Computed values

Crystal & Space group & Functional & Result \\
\hline
zircon-type LuVO4 & I41/amd & DFT-r2SCAN & unit cell volume (Z = 4) 308.2 Å³ \\
ZrSe3 & P21/m & DFT-PBE & unit cell volume (8 atoms) 212.4 Å³ \\
PtNiMnSc & #216 & MS2 & unit cell volume (16 atoms) 242.2 Å³ \\
La$_2$I$_3$Br$_3$ & #174 & DFT-PBEsol & unit cell volume 269.6 Å³; number of formula units Z 1 \\
PtC$_2$N$_2$H$_8$Cl$_2$ & #2 & r²SCAN+rVV10 & unit cell volume 299.7 Å³; number of atoms in the cell 30 \\
InSrBa & #216 & MS-B86bl & unit cell volume 584.4 Å³; number of formula units Z 4 \\
CrNi3 & P4/mmm & DFT-PBEsol & unit cell volume 41.86 Å³; number of atoms in the cell 4 \\
Mg$_3$CaSe$_4$ & #8 & vdW-DF3-opt1 & unit cell volume (16 atoms) 448.5 Å³; volume per atom 28.03 Å³ \\
LaCrO3 & R-3c & MACE-MPA-0 (machine-learned potential) & unit cell volume (hexagonal axes, 30 atoms) 368.5 Å³ \\
Sc5Ag4In & P4/mmm & PET-OMAD-S (machine-learned potential) & unit cell volume (10 atoms) 197.9 Å³ \\
B$_4$AlSb$_3$As$_2$ & #44 & DFT-PBEsol & unit cell volume (Z = 2) 354.3 Å³ \\
Pt$_2$CoFe & #99 & PET-OMat-S (machine-learned potential) & unit cell volume 54.50 Å³; number of formula units Z 1 \\
MnCo2B & Fm-3m & DFT-PBE & unit cell volume 153.8 Å³; number of atoms in the cell 16 \\
RbBC$_8$ & #6 & r²SCAN+rVV10 & unit cell volume (Z = 4) 554.0 Å³; volume per atom 13.85 Å³ \\
Ni$_7$Co & #225 & DFT-r2SCAN & unit cell volume 338.2 Å³; number of atoms in the cell 32 \\
CrCaP & #62 & DFT-r2SCAN & unit cell volume (12 atoms) 228.8 Å³ \\